Simulation summary

With DFT-PBEsol, we obtain for Ba3Sc2ZrO9 (P-3m1) (+3% biaxial strain in the (11-20) plane) a lowest zone-center optical phonon frequency (negative if imaginary) of 66.30 1/cm.

Calculations on monoclinic InK3F7 (Cm, monoclinic) with DFT-r2SCAN yield a saturation magnetisation μ_0M_s of 0.062 T.

With r2SCAN+D3(BJ), we obtain for Cu_i (q = 0) in tetragonal ordered Hf0.5Zr0.5CuSn2 (P4mm, tetragonal) (32-atom supercell, referenced to the pure elements) a defect formation enthalpy ΔHf of 1.04 eV.

Calculations on the (01-12) face of rhombohedral WMg3O6 (R-3, rhombohedral) with DFT-r2SCAN (remark: on (01−12), next to Mg and O) yield a r2SCAN H2(g) dissociative chemisorption barrier of 0.3 eV, a dissociation barrier of adsorbed H2 (r2SCAN) of 0.50 eV, a r2SCAN transition-state energy for H2 dissociation of 0.30 eV and a final-state energy for H2 dissociation onto adjacent sites (r2SCAN) of -0.42 eV.

With DFT-r2SCAN, we obtain for La8In2Sn (Immm) a V/N of 33.9 Å3/atom.

Calculations on monoclinic RhZr4Hf (C2/m, monoclinic) with DFT-r2SCAN yield an intensity reflection coefficient at 450 nm of 53 %, an intensity reflection coefficient at 550 nm of 57 %, an intensity reflection coefficient at 633 nm of 60 % and an intensity reflection coefficient at 650 nm of 61 %.

With DFT-r2SCAN, we obtain for MgNbB4 (P6/mmm) a CIELAB lightness L* of 74, an a* of 3, a yellowness (b*) of 6 and a CIELAB chroma C* of 7.

With r2SCAN+U, we obtain for monoclinic Al2MnCaO6 (C2/m, monoclinic) a V/N of 11.4 Å3/atom.

Calculations on triclinic Fe2CdTlCl8 (P1, triclinic) with r2SCAN+U+rVV10 yield an effective valence band density of states (300 K) of 4.9e+20 cm^-3, a ΔE to next VB (same spin) of 1.07 eV and an absolute VBM↑–VBM↓ separation of 0.88 eV.

Calculations on hexagonal NiTi2P2 (P63/mmc, hexagonal) with DFT-r2SCAN yield an electric field gradient Vzz at Ti of -0.52 ×10²¹ V/m², a Ti quadrupolar asymmetry parameter ηQ of 0.00, a Ti NQCC (absolute value) of 3.11 MHz, a highest ν_NQR(Ti) of 0.666 MHz, an electric field gradient Vzz at Ni of -0.35 ×10²¹ V/m² and a Ni quadrupolar asymmetry parameter ηQ of 0.00.

With r2SCAN+rVV10, we obtain for LaAlTe3 (C2/m) an elastic tensor component C11 of 67.0 GPa, an elastic tensor component C12 of 28.1 GPa, an elastic tensor component C13 of 35.4 GPa, an elastic tensor component C22 of 80.0 GPa, an elastic tensor component C23 of 34.7 GPa and an elastic tensor component C33 of 58.1 GPa.

Calculations on orthorhombic MoNbTaSi6 (C222, orthorhombic) with DFT-r2SCAN yield a density of 7.05 g/cm³, a decomposition energy (negative if stable) of 25 meV per atom, a cohesive energy of the solid of 5.78 eV per atom and a DOS at the Fermi level of 0.31 per eV per atom.

With r2SCAN+U, we obtain for triclinic PuNaAs2O7 (P1, triclinic) a magnetic moment per atom of 0.00 μ_B/atom.

Calculations on cubic Ni3TlRb4F12 (Im-3m, cubic) with r2SCAN+U yield an average Bader volume per Rb atom of 23.1 Å^3, an average Bader volume per Tl atom of 17.9 Å^3, an average Bader volume per Ni atom of 9.0 Å^3 and an average Bader volume per F atom of 13.8 Å^3.

Calculations on rhombohedral Ni4SrO8 (R-3m, rhombohedral) with r2SCANh yield a V/N of 12.6 Å3/atom.

Calculations on the 121Sb Mössbauer spectrum of V12AlSn2Sb (Pmmm) with DFT-r2SCAN yield an isomer shift (IS) at the Sb site relative to InSb of 3.41 mm/s, an electric quadrupole interaction parameter eQV_zz for antimony of -1.05 mm/s, an electric field gradient Vzz at Sb of 2.39 ×10²¹ V/m² and a Sb quadrupolar asymmetry parameter ηQ of 0.28.

Calculations on BaFe2Se3 (Pnma) with revPBE+D3 (remark: in its own antiferromagnetic order) yield a magnetic moment per atom of 0.00 μ_B/atom.

Calculations on orthorhombic InBiTe (Pnma, orthorhombic) with DFT-r2SCAN yield an electronic part of the relative permittivity at the r²SCAN level of 14.46.

Calculations on trigonal TaHfCN (P-3m1, trigonal) with DFT-r2SCAN yield a ΔHf of -1.17 eV per atom.

With DFT-r2SCAN, we obtain for monoclinic KCsO2Cl (Cm, monoclinic) (same cell size and shape as CsRbO2Cl) (remark: without LO-TO splitting) a maximum zone-center phonon frequency (no LO-TO splitting) of 1193 1/cm.

With DFT-r2SCAN, we obtain for K2NaSrCaY3Mn4O16 (P1) a V/N of 12.2 Å3/atom.

Calculations on orthorhombic Sr2GeSbTe5 (Cmc21, orthorhombic) with r2SCAN+rVV10 yield a ρλ along the worst axis of 611 ×10⁻¹⁶ Ω m².

Calculations on YAgSeS (R-3m) with r2SCAN with spin–orbit coupling yield a r2SCAN+SOC band gap of 1.93 eV.

With r2SCAN+rVV10, we obtain for GdI3·9H2O (Pmmn) a distance to the convex hull of 0.0 meV per atom, a cohesive energy of the solid of 3.65 eV per atom, a density of 2.97 g/cm³ and an energy of formation including the spin-orbit interaction of -1.184 eV per atom.